Computed values

Sr3SnGeN2 (P21/m) / GGA-PBEsol / ħω_p (minimum over directions) 0.52 eV / largest plasma energy ħω_p along any direction 4.56 eV / root mean square Fermi velocity 5.53 10⁵ m/s / ρ0λ 38.9 10⁻¹⁶ Ω m² / ρλ along the best axis 13.6 10⁻¹⁶ Ω m² / resistivity scaling figure of merit ρ0 × λ (worst axis) 924.3 10⁻¹⁶ Ω m²
Li6B3Sb (C2/m, monoclinic) / r²SCAN / ħω_p (minimum over directions) 0.94 eV / largest plasma energy ħω_p along any direction 6.92 eV / root mean square Fermi velocity 9.77 10⁵ m/s / ρ0λ 28.0 10⁻¹⁶ Ω m² / ρλ along the best axis 10.1 10⁻¹⁶ Ω m² / resistivity scaling figure of merit ρ0 × λ (worst axis) 529.6 10⁻¹⁶ Ω m²
Y5Ge3 (P63/mcm, hexagonal) / GGA-PBE / ħω_p (minimum over directions) 1.57 eV / largest plasma energy ħω_p along any direction 1.74 eV / root mean square Fermi velocity 2.17 10⁵ m/s / ρ0λ 43.1 10⁻¹⁶ Ω m² / ρλ along the best axis 33.1 10⁻¹⁶ Ω m² / resistivity scaling figure of merit ρ0 × λ (worst axis) 50.9 10⁻¹⁶ Ω m²
Y2Ag2Cd (I4/mmm, tetragonal) / GGA-PBE / ħω_p (minimum over directions) 1.86 eV / largest plasma energy ħω_p along any direction 3.35 eV / root mean square Fermi velocity 3.87 10⁵ m/s / ρ0λ 23.8 10⁻¹⁶ Ω m² / ρλ along the best axis 18.8 10⁻¹⁶ Ω m² / resistivity scaling figure of merit ρ0 × λ (worst axis) 50.7 10⁻¹⁶ Ω m²